trigonal YScBN3 [P3m1] / DFT-r2SCAN / unit cell volume (Z = 1) 62.86 Å³
orthorhombic TiSiGe [Fdd2] / DFT-PBE / volume of the conventional unit cell 364.9 Å³ / number of atoms in the cell 24 / volume per atom 15.21 Å³
orthorhombic Ag2Sc2TeSe3 [Fmm2] / DFT-PBEsol / volume of the unit cell 893.8 Å³ / number of formula units Z 4
orthorhombic ordered ZrSn0.5Ge1.5 [Pmma] / DFT-r2SCAN / cell volume (12 atoms) 232.7 Å³ / volume per atom 19.39 Å³
monoclinic Rb2VI4Cl2 [C2/m] / r2SCAN+U+rVV10 / unit cell volume (Z = 2) 630.9 Å³
monoclinic AgBP2S6 [C2] / r2SCAN+rVV10 / conventional cell volume 413.5 Å³ / number of formula units Z 2 / volume per atom 20.68 Å³
tetragonal Ag2CuGa2 [I4mm] / DFT-r2SCAN / volume of the unit cell (10 atoms) 157.8 Å³
orthorhombic V2O5 [Pmm2] / DFT (LDA) / volume of the conventional unit cell (14 atoms) 142.0 Å³
tetragonal Pb2HfTiO6 [P4mm] / DFT-PBE / volume of the unit cell (10 atoms) 139.1 Å³ / volume per atom 13.91 Å³
tetragonal Ta3W2Pt5 [P4/mmm] / DFT-PBEsol / unit cell volume 155.9 Å³ / number of atoms in the cell 10 / volume per atom 15.59 Å³
stannite-type Cu2HgSnTe4 / DFT-PBEsol / conventional cell volume (Z = 2) 471.6 Å³
orthorhombic SiTeS [Pbam] / DFT-HSE06 / unit cell volume 460.6 Å³ / number of atoms in the cell 12
polar orthorhombic ZrO2 / DFT-PBE / cell volume (Z = 4) 139.2 Å³ / volume per atom 11.60 Å³
rhombohedral CdSn3Se4 [R-3m] / DFT-PBEsol / cell volume V (hexagonal axes, 24 atoms) 609.2 Å³
GdRhZn [Pnma] / DFT-r2SCAN / unit cell volume (12 atoms) 227.4 Å³
orthorhombic Mg5AgGa6 [Immm] / DFT-r2SCAN / conventional cell volume (24 atoms) 434.6 Å³ / volume per atom 18.11 Å³